| Crystal | Symmetry | System | Functional | Remark | Result |
|---|---|---|---|---|---|
| MnV6Ge | Pm-3, #200 | - | DFT-r2SCAN | - | plasma frequency 3.12 eV; rms Fermi velocity 2.53 ×10⁵ m/s; resistivity times mean free path 13.7 ×10⁻¹⁶ Ω m²; spin polarisation of current 27 % |
| RbLuMgS3 | Cmcm | - | r²SCAN+rVV10 shifted to the HSE06 gap | - | refractive index at 589 nm (along a) 2.20; refractive index at 589 nm (along b) 2.09; refractive index at 589 nm (along c) 2.17 |
| ordered AlW0.5Mo0.5 | P4mm, #99 | - | DFT-PBEsol | - | lowest optical phonon at the zone centre (negative if imaginary) 176.5 cm⁻¹; resistivity from phonons at 300 K (in the basal plane) 12.11 μΩ cm; resistivity from phonons at 300 K (along c) 25.79 μΩ cm; electron-phonon coupling constant λ 0.285; electrons' mean free path at 300 K 9.827 nm |
| Sr2MgAg | Fm-3m | Cd substituting for Mg, 1 in 8 | r²SCAN+SOC | - | density of states within about 0.4 eV of the Fermi level 0.782 states/eV per atom |
| Co4Zr3Mg | R-3m, #166 | - | DFT-r2SCAN | - | unscreened plasma energy of free electrons 3.79 eV; lowest plasmon 15.46 eV; sunlight absorbed by an opaque piece 48 %; daylight through a 10 nm film 21 %; width of hyperbolic range 0.00 eV; mean interband ε2 from 800 to 2500 nm 18 |
| Sn4Rh6La | P-6m2, #187 | - | DFT-r2SCAN | metallic, and in good metals electrons carry most of the heat | bulk over shear modulus 2.97; longitudinal sound speed 4.76 km/s; transverse sound speed 2.29 km/s; mean sound speed 2.58 km/s; Debye temperature 291 K; minimum lattice thermal conductivity 0.74 W/(m K) |
| AgPdSc2 | P4/mmm, #123 | (100)-oriented surface, half a layer of Sc termination above PdAg | DFT-r2SCAN | - | surface energy 1.59 J/m² |
| TiO2-GeO2 glass (molar ratio 91:9) | - | - | r²SCAN with HSE06's shift | a learned potential made the glass | calculated Tauc gap 4.012 eV; refractive index at 633 nm 2.381 |
| GaRb5Cl6 | C2/m, #12 | - | DFT-HSE06 | - | calculated least direct gap 5.24 eV; calculated band gap with spin-orbit coupling 5.23 eV |
| magnesium thiogallate (MgGa2S4) | C2/c, #15 | - | r²SCAN0 | - | calculated least direct gap 4.32 eV |
| CuHf2C | Cmcm, #63 | - | DFT-r2SCAN | - | mean Bader charge (Hf) 1.65 e; mean Bader charge (Cu) -1.07 e; mean Bader charge (C) -2.23 e |
| Cr2Zr | Fd-3m, #227 | on the lattice of TaCr2 | DFT-r2SCAN | - | mean distance to the nearest neighbour 2.578 Å; mean distance from the Zr site to its 16 nearest neighbours 2.890 Å |
| Cd3K2F8 | C2/m, #12 | - | r²SCAN shifted to the HSE06 gap | - | onset of direct absorption at 1 per μm 6.50 eV; calculated onset above band gap 0.67 eV; onset of direct absorption at 10 per μm 7.25 eV; direct absorption at 589 nm 0.00 per μm; efficiency of an ideal solar cell 0.5 μm thick by direct absorption 0.0 % |
| CuInTiS4 | Imma | (011) surface, ending in Cu over 4 S | DFT-r2SCAN | - | work function 6.34 eV |
| C13H19F2NO5 | P-1 | - | r²SCAN+rVV10 | - | volume 8.9 Å³ per atom |
| hexaindium heptasulfide (In6S7) | P2_1/m, #11 | (101)-oriented surface, half a layer of In termination above S, from the bulk band edges | DFT-HSE06 | - | surface ionization energy 5.21 eV |